HSE06@PBE gives PbMgSe2 (space group R-3m) (on the lattice of PbCdSe2) a computed direct band gap of 1.328 eV.